Free holes in cubic double perovskite Ba2MgWO6 was studied in r2SCAN+SOC, where its 600 K Seebeck coefficient when doped to 1e+18 carriers per cubic centimeter equals 827 uV/K, its 600 K Seebeck coefficient when doped to 1e+19 carriers per cubic centimeter equals 629 uV/K, its 600 K Seebeck coefficient when doped to 1e+20 carriers per cubic centimeter equals 431 uV/K and its 600 K Seebeck coefficient when doped to 1e+21 carriers per cubic centimeter equals 234 uV/K.

Free holes in TiFeCoGa (F-43m) was studied in r2SCAN+SOC (remark: The undoped crystal's own electrons and holes change the coefficient by 10 μV/K or more up to 10¹⁹ per cm³ at 300 K, up to 10²⁰ at 600 K and up to 10²⁰ at 900 K, and the second set's often at heavier doping and lower temperature too. Those values hang on the gap, and on giving electrons and holes the same relaxation time. HSE06 gives these bands a gap of 1.01 eV), where its 600 K Seebeck coefficient when doped to 1e+18 carriers per cubic centimeter equals 29 uV/K, its 600 K Seebeck coefficient when doped to 1e+19 carriers per cubic centimeter equals 37 uV/K, its 600 K Seebeck coefficient when doped to 1e+20 carriers per cubic centimeter equals 89 uV/K and its 600 K Seebeck coefficient when doped to 1e+21 carriers per cubic centimeter equals 52 uV/K.

Free holes in BiCdSe2I (C2/m) was studied in r2SCAN+SOC (remark: The undoped crystal's own electrons and holes change the coefficient by 10 μV/K or more up to 10¹⁸ per cm³ at 900 K, and the second set's often at heavier doping and lower temperature too. Those values hang on the gap, and on giving electrons and holes the same relaxation time. r2SCAN usually makes a gap too narrow. HSE06 gives these bands a gap of 1.58 eV), where its 600 K Seebeck coefficient when doped to 1e+18 carriers per cubic centimeter equals 730 uV/K, its 600 K Seebeck coefficient when doped to 1e+19 carriers per cubic centimeter equals 533 uV/K, its 600 K Seebeck coefficient when doped to 1e+20 carriers per cubic centimeter equals 340 uV/K and its 600 K Seebeck coefficient when doped to 1e+21 carriers per cubic centimeter equals 168 uV/K.

Mobile electrons in LaAgTiO4 (P4/nmm) was studied in HSE06+SOC, where its 600 K Seebeck coefficient when doped to 1e+18 carriers per cubic centimeter equals -551 uV/K, its 600 K Seebeck coefficient when doped to 1e+19 carriers per cubic centimeter equals -354 uV/K and its 600 K Seebeck coefficient when doped to 1e+20 carriers per cubic centimeter equals -164 uV/K.

Free holes in BeAs2 (P21/c) was studied in HSE06+SOC, where its 600 K Seebeck coefficient when doped to 1e+18 carriers per cubic centimeter equals 569 uV/K, its 600 K Seebeck coefficient when doped to 1e+19 carriers per cubic centimeter equals 372 uV/K, its 600 K Seebeck coefficient when doped to 1e+20 carriers per cubic centimeter equals 182 uV/K and its 600 K Seebeck coefficient when doped to 1e+21 carriers per cubic centimeter equals 55 uV/K.

Within r2SCAN+SOC, free holes in AuPS4 (P-1) (remark: The undoped crystal's own electrons and holes change the coefficient by 10 μV/K or more up to 10¹⁸ per cm³ at 900 K, and the second set's often at heavier doping and lower temperature too. Those values hang on the gap, and on giving electrons and holes the same relaxation time. r2SCAN usually makes a gap too narrow. HSE06 gives these bands a gap of 1.90 eV) is found to have a 600 K Seebeck coefficient when doped to 1e+18 carriers per cubic centimeter of 625 uV/K, a 600 K Seebeck coefficient when doped to 1e+19 carriers per cubic centimeter of 428 uV/K, a 600 K Seebeck coefficient when doped to 1e+20 carriers per cubic centimeter of 236 uV/K and a 600 K Seebeck coefficient when doped to 1e+21 carriers per cubic centimeter of 79 uV/K.

Within r2SCAN+SOC, electrons in PON (Cc) is found to have a 600 K Seebeck coefficient when doped to 1e+18 carriers per cubic centimeter of -602 uV/K, a 600 K Seebeck coefficient when doped to 1e+19 carriers per cubic centimeter of -405 uV/K, a 600 K Seebeck coefficient when doped to 1e+20 carriers per cubic centimeter of -216 uV/K and a 600 K Seebeck coefficient when doped to 1e+21 carriers per cubic centimeter of -82 uV/K.

Mobile electrons in ordered BeSn0.5Si0.5P2 (I-4) was studied in HSE06+SOC, where its 600 K Seebeck coefficient when doped to 1e+18 carriers per cubic centimeter equals -513 uV/K, its 600 K Seebeck coefficient when doped to 1e+19 carriers per cubic centimeter equals -322 uV/K, its 600 K Seebeck coefficient when doped to 1e+20 carriers per cubic centimeter equals -178 uV/K and its 600 K Seebeck coefficient when doped to 1e+21 carriers per cubic centimeter equals -79 uV/K.

Electrons in SmBi2O4I (P4/mmm) was studied in HSE06 hybrid DFT, where its 600 K Seebeck coefficient when doped to 1e+18 carriers per cubic centimeter equals -409 uV/K, its 600 K Seebeck coefficient when doped to 1e+19 carriers per cubic centimeter equals -218 uV/K and its 600 K Seebeck coefficient when doped to 1e+20 carriers per cubic centimeter equals -75 uV/K.

Holes in CaYAlO4 (I4mm) was studied in HSE06+SOC, where its 600 K Seebeck coefficient when doped to 1e+18 carriers per cubic centimeter equals 678 uV/K, its 600 K Seebeck coefficient when doped to 1e+19 carriers per cubic centimeter equals 480 uV/K, its 600 K Seebeck coefficient when doped to 1e+20 carriers per cubic centimeter equals 284 uV/K and its 600 K Seebeck coefficient when doped to 1e+21 carriers per cubic centimeter equals 128 uV/K.

Mobile electrons in Ba2CaWO6 (I4/m) was studied in HSE06+SOC, where its 600 K Seebeck coefficient when doped to 1e+18 carriers per cubic centimeter equals -685 uV/K, its 600 K Seebeck coefficient when doped to 1e+19 carriers per cubic centimeter equals -487 uV/K, its 600 K Seebeck coefficient when doped to 1e+20 carriers per cubic centimeter equals -293 uV/K and its 600 K Seebeck coefficient when doped to 1e+21 carriers per cubic centimeter equals -125 uV/K.

Within r2SCAN+SOC, electrons in Li2O (P42/mnm) is found to have a 600 K Seebeck coefficient when doped to 1e+18 carriers per cubic centimeter of -580 uV/K, a 600 K Seebeck coefficient when doped to 1e+19 carriers per cubic centimeter of -383 uV/K, a 600 K Seebeck coefficient when doped to 1e+20 carriers per cubic centimeter of -195 uV/K and a 600 K Seebeck coefficient when doped to 1e+21 carriers per cubic centimeter of -60 uV/K.

Holes in BiTaO4 (P-1) was studied in r2SCAN+SOC, where its 600 K Seebeck coefficient when doped to 1e+18 carriers per cubic centimeter equals 666 uV/K, its 600 K Seebeck coefficient when doped to 1e+19 carriers per cubic centimeter equals 468 uV/K, its 600 K Seebeck coefficient when doped to 1e+20 carriers per cubic centimeter equals 272 uV/K and its 600 K Seebeck coefficient when doped to 1e+21 carriers per cubic centimeter equals 96 uV/K.

Within r2SCAN+SOC, free holes in Cd2B2O5 (P-1) is found to have a 600 K Seebeck coefficient when doped to 1e+18 carriers per cubic centimeter of 817 uV/K, a 600 K Seebeck coefficient when doped to 1e+19 carriers per cubic centimeter of 618 uV/K, a 600 K Seebeck coefficient when doped to 1e+20 carriers per cubic centimeter of 420 uV/K and a 600 K Seebeck coefficient when doped to 1e+21 carriers per cubic centimeter of 223 uV/K.

Free holes in BaCuSb (P63/mmc) was studied in HSE06+SOC, where its 600 K Seebeck coefficient when doped to 1e+18 carriers per cubic centimeter equals 17 uV/K, its 600 K Seebeck coefficient when doped to 1e+19 carriers per cubic centimeter equals 44 uV/K and its 600 K Seebeck coefficient when doped to 1e+20 carriers per cubic centimeter equals 69 uV/K.

Holes in Li7Sn2 (Cmmm) was studied in HSE06+SOC, where its 600 K Seebeck coefficient when doped to 1e+18 carriers per cubic centimeter equals -11 uV/K, its 600 K Seebeck coefficient when doped to 1e+19 carriers per cubic centimeter equals -11 uV/K, its 600 K Seebeck coefficient when doped to 1e+20 carriers per cubic centimeter equals -11 uV/K and its 600 K Seebeck coefficient when doped to 1e+21 carriers per cubic centimeter equals -4 uV/K.

Within r2SCAN+SOC, holes in CsAl(NH2)4 (P4/n) (remark: The holes are so heavy that they may hop rather than move in bands, which the calculation assumes) is found to have a 600 K Seebeck coefficient when doped to 1e+18 carriers per cubic centimeter of 809 uV/K, a 600 K Seebeck coefficient when doped to 1e+19 carriers per cubic centimeter of 611 uV/K, a 600 K Seebeck coefficient when doped to 1e+20 carriers per cubic centimeter of 412 uV/K and a 600 K Seebeck coefficient when doped to 1e+21 carriers per cubic centimeter of 209 uV/K.

Within HSE06+SOC, free holes in MoO3 (P4/nmm) is found to have a 600 K Seebeck coefficient when doped to 1e+18 carriers per cubic centimeter of 657 uV/K, a 600 K Seebeck coefficient when doped to 1e+19 carriers per cubic centimeter of 511 uV/K, a 600 K Seebeck coefficient when doped to 1e+20 carriers per cubic centimeter of 313 uV/K and a 600 K Seebeck coefficient when doped to 1e+21 carriers per cubic centimeter of 118 uV/K.

Free holes in NaSH (P21/m) was studied in HSE06+SOC, where its 600 K Seebeck coefficient when doped to 1e+18 carriers per cubic centimeter equals 773 uV/K, its 600 K Seebeck coefficient when doped to 1e+19 carriers per cubic centimeter equals 575 uV/K, its 600 K Seebeck coefficient when doped to 1e+20 carriers per cubic centimeter equals 378 uV/K and its 600 K Seebeck coefficient when doped to 1e+21 carriers per cubic centimeter equals 190 uV/K.

Free holes in BaSr2AlO4F (I4/mcm) was studied in r2SCAN+SOC, where its 600 K Seebeck coefficient when doped to 1e+18 carriers per cubic centimeter equals 755 uV/K, its 600 K Seebeck coefficient when doped to 1e+19 carriers per cubic centimeter equals 556 uV/K, its 600 K Seebeck coefficient when doped to 1e+20 carriers per cubic centimeter equals 359 uV/K and its 600 K Seebeck coefficient when doped to 1e+21 carriers per cubic centimeter equals 168 uV/K.

Mobile electrons in Ba3SrTa2O9 (P-3m1) was studied in r2SCAN+SOC, where its 600 K Seebeck coefficient when doped to 1e+18 carriers per cubic centimeter equals -694 uV/K, its 600 K Seebeck coefficient when doped to 1e+19 carriers per cubic centimeter equals -497 uV/K, its 600 K Seebeck coefficient when doped to 1e+20 carriers per cubic centimeter equals -308 uV/K and its 600 K Seebeck coefficient when doped to 1e+21 carriers per cubic centimeter equals -138 uV/K.

Within HSE06+SOC, free holes in Sr2CuInO3S (P4/nmm) is found to have a 600 K Seebeck coefficient when doped to 1e+18 carriers per cubic centimeter of 662 uV/K, a 600 K Seebeck coefficient when doped to 1e+19 carriers per cubic centimeter of 464 uV/K, a 600 K Seebeck coefficient when doped to 1e+20 carriers per cubic centimeter of 266 uV/K and a 600 K Seebeck coefficient when doped to 1e+21 carriers per cubic centimeter of 77 uV/K.

Mobile electrons in MgAl2SiN4 (I-42m) was studied in r2SCAN+SOC, where its 600 K Seebeck coefficient when doped to 1e+18 carriers per cubic centimeter equals -465 uV/K, its 600 K Seebeck coefficient when doped to 1e+19 carriers per cubic centimeter equals -271 uV/K and its 600 K Seebeck coefficient when doped to 1e+20 carriers per cubic centimeter equals -104 uV/K.

Free holes in Ruddlesden-Popper Ba2SnO4 was studied in r2SCAN+SOC, where its 600 K Seebeck coefficient when doped to 1e+18 carriers per cubic centimeter equals 806 uV/K, its 600 K Seebeck coefficient when doped to 1e+19 carriers per cubic centimeter equals 608 uV/K, its 600 K Seebeck coefficient when doped to 1e+20 carriers per cubic centimeter equals 410 uV/K and its 600 K Seebeck coefficient when doped to 1e+21 carriers per cubic centimeter equals 215 uV/K.